Calculated properties

r2SCAN+U+rVV10 predicts that CsErMnBr6 in P312, trigonal has an average electron effective mass of 3.40 m_e.
r2SCAN+rVV10 predicts that amorphous germanium-arsenic-selenium (13 at.% Ge, 31 at.% As and 56 at.% Se) (remark: a learned potential made the glass) has a density of 4.33 g cm⁻³.
r2SCAN+rVV10 gives Mn2NbTe3 in P2_1/m, monoclinic a magnitude of the Nb spin magnetic moment with spin-orbit coupling of 1.11 μ_B.
HSE predicts that Mg3SnS4 in P4/mmm, tetragonal (+5.4% shear strain between [100] and [001]) has a calculated band gap of 0.0 eV.
r2SCAN+rVV10 gives a-Si:H (95 at.% Si and 5 at.% H, ρ = 2.381 g/cm³) (remark: a learned potential made the glass) a pressure P of 3.1 GPa.
r2SCAN with spin–orbit coupling gives conduction electrons in AgAlS2 in P3m1, trigonal a maximum PF/τ at room temperature of 21 ×10¹⁰ W/(m K² s), a maximum PF/τ at 600 K of 52 ×10¹⁰ W/(m K² s) and a maximum PF/τ at 900 K of 83 ×10¹⁰ W/(m K² s).
r²SCAN predicts that Mg3Rh2Cu in P4/mmm, tetragonal has a modulus of elasticity in shear of 56.1 GPa, a modulus of elasticity of 143 GPa, a transverse contraction ratio of 0.28, a density of 6.37 g cm⁻³, an incompressibility K of 107 GPa and a Ranganathan–Ostoja-Starzewski anisotropy index of 0.57.
r²SCAN predicts that MgPt2Sn2 in Pmmn, orthorhombic has a width of the hyperbolic region of 0.00 eV and a mean imaginary part of the interband dielectric function from 800 to 2500 nm of 29.
r²SCAN gives Hf3Co4Ge2Si2 in Immm, orthorhombic a mean atomic volume of 14 Å^3/atom.
r2SCAN shifted to the HSE06 gap predicts that Tl2RhNp3O12 in P1, triclinic has a calculated E_onset − E_g of 0.00 eV, a direct optical absorption onset E_onset at 10 μm⁻¹ of 1.47 eV, a direct-transition absorption coefficient α(589 nm) of 0.026 per μm and a photovoltaic efficiency limit of a 0.5 μm film from direct optical transitions of 26.1 %.
r2SCAN with spin–orbit coupling gives conduction electrons in RhAsS4 in C2/m, monoclinic (remark: The undoped crystal's own electrons and holes change the coefficient by 10 μV/K or more up to 10¹⁹ per cm³ at 900 K, and the second set's often at heavier doping and lower temperature too. Those values hang on the gap, and on giving electrons and holes the same relaxation time. r2SCAN usually makes a gap too narrow. HSE06 gives these bands a gap of 1.41 eV) a maximum power factor divided by relaxation time at room temperature with a Seebeck coefficient magnitude of at least 100 μV/K of 5.0 ×10¹⁰ W/(m K² s).
r²SCAN gives W4Mo2C3Si3 in P3m1, trigonal a room-temperature resistivity of 55 μΩ·cm.